Simulation summary

Q: What does r²SCAN+U+rVV10 give for RbBa2MnCl8 in P-1?
A: The occupation n_3p per Cl atom is 5.7 and the DOS-weighted average of E − E_VBM over occupied Cl 3p states is -1.72 eV.

Task: estimate the rev-vdW-DF2 result for Ag1 Ca1 Mg1 Si2 in I-4m2, No. 119 (cell parameters taken from CaAgZnSi2).
Answer: average DOS within approximately ±0.2 eV of the Fermi level 0.196 states/eV per atom

Task: estimate the r2SCAN result for Mo4 Pd1 V5 in P4/mmm, No. 123.
Answer: mean net atomic charge of V from Bader analysis 0.73 e, mean net atomic charge of Mo from Bader analysis -0.63 e and mean net atomic charge of Pd from Bader analysis -1.11 e

Q: What does r2SCAN give for La3 Mo1 N5 in I4/mcm, No. 140 (remark: has imaginary modes)?
A: The high-frequency dielectric constant is 8.86, the refractive index is 2.98, the optical birefringence is 0.118, the electronic zero-frequency reflectivity R(0) is 0.247, the electronic polarisability is 24.4 Å³ per formula unit and the maximum polar-mode LO frequency ωLO is 842 cm⁻¹.

Q: What does r²SCAN+rVV10 give for Nb1 Te3 Zr1 in C2/m, No. 12?
A: The unscreened Drude plasma energy is 1.86 eV, the lowest principal unscreened plasma frequency is 0.91 eV, the ħω of the lowest plasmon is 18.48 eV, the αs (opaque sample) is 56 %, the visible light transmittance of a 10 nm film is 27 % and the hyperbolic bandwidth is 0.06 eV.

Task: estimate the r²SCAN+rVV10 result for Ag4 Se5 Sn2 in R-3m, No. 166.
Answer: interband ε2 at 3 eV 16 and interband ε2 at 5 eV 5.2

Q: What does r²SCAN with spin–orbit coupling give for chromium(III) oxychloride in Pmmn, No. 59?
A: The m_orb(Cr) for M ∥ b is -0.022 μB.

Q: What does rev-vdW-DF2 give for Bi1 Se3 Sn1 in R-3, No. 148 ((0001) biaxial strain, ε = -0.8%)?
A: The V/N is 29 Å^3/atom.